Formula  Space group  Theory  Result
ordered In0.25Ga0.25Al0.5P0.5Sb0.5  Cm  r²SCAN  unit-cell volume 413.1 Å³; number of atoms in the cell 16
W  Pm-3n  GGA-PBEsol  unit-cell volume 127.5 Å³; number of atoms in the cell 8
Ba2F2Se  I4/mmm  HSE  unit-cell volume 244.3 Å³; number of atoms in the cell 10; volume per atom 24.43 Å³
Mg3In6Ga2  I4/mmm  r²SCAN  unit-cell volume 535.0 Å³; number of atoms in the cell 22
GaSbTeZn  Pmc21  r²SCAN  unit-cell volume 231.6 Å³; number of formula units Z 2; volume per atom 28.95 Å³
La5Cu2O10  I4/mmm  GGA-PBE  unit-cell volume (Z = 2) 506.3 Å³
YbNiB4  Pbam  r²SCAN  unit-cell volume (24 atoms) 223.2 Å³; volume per atom 9.300 Å³
O32V7Y8Zr  I-4  B3LYP  unit-cell volume 1178 Å³; number of atoms in the cell 96
AsNa3  P63/mmc  GGA-PBEsol  unit-cell volume 197.7 Å³; number of atoms in the cell 8
CoSc  Cmcm  MACE-MPA-0 (machine-learned potential)  unit-cell volume 134.4 Å³; number of formula units Z 4
GaSe  Iba2  vdW-DF-cx  unit-cell volume 717.8 Å³; number of formula units Z 16; volume per atom 22.43 Å³
CuLiMgSn  F-43m  revTPSS  unit-cell volume (Z = 4) 259.7 Å³
MgO  R3m  PET-OMat-S (machine-learned potential)  unit-cell volume (hexagonal axes, Z = 9) 220.5 Å³
CoPt2S4  Imma  r²SCAN  unit-cell volume (Z = 4) 465.4 Å³
In4BP5  R3m  GFN1-xTB (tight binding)  unit-cell volume (hexagonal axes, Z = 3) 716.6 Å³
NbTa2W3  Cmm2  LDA  unit-cell volume (Z = 2) 195.4 Å³; volume per atom 16.28 Å³